We ran DFT (PBEsol) on RbBeP (P-6m2) and found that its unit cell volume (3 atoms) is 65.49 Å³.

We ran HSE06 hybrid DFT on LiZrCu4 (F-43m) and found that its unit cell volume (Z = 4) is 340.3 Å³.

We ran PET-OMAD-S (machine-learned potential) on Cd₂Al₃GaS₈ (C2) and found that its unit cell volume is 618.8 Å³ and its number of formula units Z is 2.

We ran HSE06 hybrid DFT on Zr₃AlC (Pm-3m) and found that its conventional cell volume is 91.20 Å³ and its number of formula units Z is 1.

When Ca₃N (P-3m1) is calculated with BEEF-vdW, the unit cell volume is 112.8 Å³ and the number of atoms in the cell is 4.

We ran PBE+D3(BJ) on MoVS3Se (P3m1) and found that its unit cell volume is 104.4 Å³, its number of atoms in the cell is 6 and its volume per atom is 17.40 Å³.

When Ta₄WC₅ (I4/m) is calculated with r2SCAN meta-GGA, the unit cell volume (20 atoms) is 219.2 Å³.

We ran SevenNet-0 (machine-learned potential) on GaAlSb2 (P3m1) and found that its cell volume V is 120.8 Å³ and its number of formula units Z is 1.

We ran r2SCAN meta-GGA on Zr2Co2Li (Immm) and found that its unit cell volume is 155.8 Å³ and its number of atoms in the cell is 10.

We ran r2SCAN meta-GGA on CoVO(PO₄) (C2/c) and found that its unit cell volume is 350.7 Å³ and its number of formula units Z is 4.

When Zn₂HfSnO₆ (Cm) is calculated with DFT (PBE), the unit cell volume (20 atoms) is 255.3 Å³.

When NbCu₃ (P4/nmm) is calculated with r2SCAN meta-GGA, the cell volume is 105.4 Å³ and the number of formula units Z is 2.

We ran rev-vdW-DF2 on Ga4TeSe2S (P2/m) and found that its conventional cell volume is 410.5 Å³ and its number of formula units Z is 2.

We ran r2SCAN meta-GGA on CuHg₂AlS₄ (I-42m) and found that its unit cell volume is 350.3 Å³ and its number of atoms in the cell is 16.

When Al6SbAs5 (P3m1) is calculated with DFT (PBEsol), the cell volume is 287.2 Å³ and the number of formula units Z is 1.

We ran DFT (PBE) on BaHf2O5 (C2/m) and found that its unit-cell volume is 726.1 Å³ and its number of formula units Z is 6.

When vulcanite (CuTe) (Pmmn) is calculated with DFT-LDA, the cell volume V is 84.68 Å³ and the number of atoms in the cell is 4.

When Ca₂CdZnSe₂S₂ (C2) is calculated with PET-MAD-S 1.6 (machine-learned potential), the unit-cell volume is 450.9 Å³ and the number of formula units Z is 2.

When anti-PbO-type CoSe is calculated with r²SCAN+rVV10, the volume of the conventional unit cell is 73.96 Å³, the number of formula units Z is 2 and the volume per atom is 18.49 Å³.

When HgPdS₂ (P2₁/c) is calculated with r²SCAN+rVV10, the unit cell volume (8 atoms) is 162.6 Å³.

When In₅Bi (R32) is calculated with DFT (PBEsol), the unit cell volume (hexagonal axes, 18 atoms) is 481.3 Å³ and the volume per atom is 26.74 Å³.

We ran r2SCAN meta-GGA on Ca₃MgAl₆O₁₂ (R3m) and found that its cell volume V (hexagonal axes) is 1040 Å³ and its number of formula units Z is 3.

We ran r2SCAN meta-GGA on BaSrNi₂Si₂ (P4mm) and found that its cell volume is 152.5 Å³ and its number of atoms in the cell is 6.

When K₇O₂I₂Br (I4/mmm) is calculated with r²SCAN+rVV10, the unit cell volume (Z = 2) is 741.1 Å³.

We ran DFT (PBEsol) on LaPt₂GePb (Pmm2) and found that its conventional cell volume (10 atoms) is 214.3 Å³.

We ran DFT (PBEsol) on ZnTi₄As₄Se (I4/mmm) and found that its unit-cell volume (20 atoms) is 387.3 Å³ and its volume per atom is 19.36 Å³.

When Au₃In (I4/mmm) is calculated with PET-OMat-S (machine-learned potential), the unit-cell volume is 151.3 Å³, the number of atoms in the cell is 8 and the volume per atom is 18.91 Å³.

When Sc₅RuIn₄ (P4/mmm) is calculated with r2SCAN meta-GGA, the conventional cell volume is 212.0 Å³ and the number of formula units Z is 1.

When Cs₂HgSnTe₄ (I-42m) is calculated with r²SCAN+D3(BJ), the cell volume V (16 atoms) is 627.1 Å³.

We ran r²SCAN+rVV10 on Li₃WO₃F₃ (C2/m) and found that its volume of the conventional unit cell is 382.8 Å³, its number of formula units Z is 4 and its volume per atom is 9.570 Å³.

We ran SevenNet-l3i5 (machine-learned potential) on ZnCd₃S₄ (P-43m) and found that its unit cell volume (8 atoms) is 196.5 Å³.

When WNb₂Al₉ (Fmmm) is calculated with HSE06 hybrid DFT, the unit-cell volume (Z = 4) is 739.3 Å³.